DFT results

With r²SCAN, we obtain for Pd2 Rh1 Y6 in Immm, no. 71 a calculated band gap of 0.00 eV.
Calculations on Cu2 I4 Te1 in I4/m, no. 87 with r²SCAN+rVV10 shifted to the HSE06 gap yield an ordinary index n_o at 589 nm (E ⊥ c) of 3.92 and a n (E ∥ c, λ = 589 nm) of 2.62.
Calculations on Ga2 La3 Ni7 in R-3m, no. 166 with r²SCAN yield an unscreened Drude plasma energy of 2.71 eV, a minimum Drude plasma frequency over polarization directions of 2.40 eV, an energy of the lowest plasmon mode of 12.47 eV, a Q_LSP (−ε′/ε″) at 633 nm of 0.10, an opaque-surface solar absorptance α_sol of 40 % and a visible transmittance T_vis at a film thickness of 10 nm of 22 %.
With r²SCAN, we obtain for TaRhGe in P-6m2 a Ta 5d orbital occupancy per atom of 4.0, a band center ε_5d − E_F of occupied Ta states of -2.99 eV, a Rh 4d orbital occupancy per atom of 8.3, a band center ε_4d − E_F of occupied Rh states of -3.48 eV, a Ge 4s orbital occupancy per atom of 1.3 and a band center ε_4s − E_F of occupied Ge states of -9.81 eV.
With r²SCAN, we obtain for Al1 Ca2 Pt4 Zn3 in P-4m2, no. 115 a lightness (L*) of 85, a CIELAB red-green coordinate a* of -1, a b* (CIELAB color) of 8 and a CIELAB chroma C* of 8.
Calculations on Sc3 Zr8 in C2/m, no. 12 with r²SCAN yield an imaginary dielectric function ε_2 (interband only) at 0.5 eV of 89, an imaginary dielectric function ε_2 (interband only) at 0.75 eV of 55, an imaginary dielectric function ε_2 (interband only) at 1 eV of 43, an imaginary dielectric function ε_2 (interband only) at 1.25 eV of 32, an imaginary dielectric function ε_2 (interband only) at 1.5 eV of 25 and an imaginary dielectric function ε_2 (interband only) at 2 eV of 16.
Calculations on CsCuRhBr6 in C2 with r²SCAN+rVV10 yield a valence-band effective DOS at 300 K of 6e+20 cm⁻³, a spacing between the uppermost valence band and the next one of like spin of 0.21 eV and an energy separation between the spin-up and spin-down valence-band maxima of 0.23 eV.
Calculations on Sr(111) bonded to W2B(101) with r²SCAN+rVV10 yield a reversible work per unit area to separate the interface into two free surfaces of 2.44 J m⁻², an adhesion work (no more than twice the surface energy of the metal) of 0.86 J m⁻², a Young's contact angle of 0 degrees and an interfacial separation of 2.39 Å.
With r²SCAN+U+rVV10, we obtain for Na2Cu(CO3)2·3H2O in P21/c a magnetization of 0.060 T.
With rVV10, we obtain for a nanosheet of Si1 Te1 in R-3m, no. 166 (3-layer) an energy of cleavage of 0.40 J m⁻².
With HSE, we obtain for O6 Sb1 Ta1 Ti1 in P-1, no. 2 a high-frequency dielectric constant of 5.19, a real part of the refractive index of 2.28, an optical birefringence of 0.125, a sub-bandgap reflectance of 0.152 and an α_e of 15.4 Å³ per formula unit.
Calculations on Ga1 Ge1 Mn4 O12 W2 in P-1, no. 2 with r²SCAN+U yield a K_0 of 205 GPa.
With r²SCAN, we obtain for Ca1 O5 Ti2 in Pbam, no. 55 (300 K) a lattice contribution to the thermal conductivity of 3.4 W m⁻¹ K⁻¹, a κ_lat without phonon-isotope scattering of 3.4 W m⁻¹ K⁻¹, a phonon thermal conductivity for a grain size of 100 nm of 2.9 W m⁻¹ K⁻¹, a lattice thermal diffusivity α_L of 1.3 mm²/s, a constant-volume volumetric heat capacity ρc_v of 2.64 MJ/(m³ K) and a heat-capacity-weighted mean anharmonic linewidth relative to frequency (%) of 3.4.
Calculations on Co1 Cr1 Rh2 in I4/mmm, no. 139 with r²SCAN yield a lightness (L*) of 85, a CIELAB red-green coordinate a* of 0.00, a b* (CIELAB color) of 3 and a CIELAB chroma C* of 3.
Calculations on O6 Ti1 V1 Y2 in P21/c, no. 14 (600 K) with r²SCAN+U yield an ω at 50% κ_ph accumulation (100 nm grains) of 77 cm^-1 and an ω at 90% κ_ph accumulation (100 nm grains) of 276 cm^-1.
Calculations on Ga7 Sn1 in I4/mmm, no. 139 with r²SCAN yield an unscreened Drude plasma energy of 11.23 eV, a minimum Drude plasma frequency over polarization directions of 10.75 eV, an energy of the lowest plasmon mode of 13.55 eV, a Q_LSP (−ε′/ε″) at 633 nm of 2.5, an opaque-surface solar absorptance α_sol of 9 % and a visible transmittance T_vis at a film thickness of 10 nm of 8 %.